| Formula | Space group | Method | Remark | Result |
|---|---|---|---|---|
| K2TaNbO6 | Amm2 | PET-MAD-S 1.6 (machine-learned potential) | - | volume of the conventional unit cell 258.3 Å³; number of formula units Z 2 |
| Ba₂MnWO₆ (barium manganese tungstate) | I4/mmm, no. 139 | hybrid DFT (HSE06) | not the ground state | volume of the conventional unit cell 276.0 Å³; number of formula units Z 2; volume per atom 13.80 Å³ |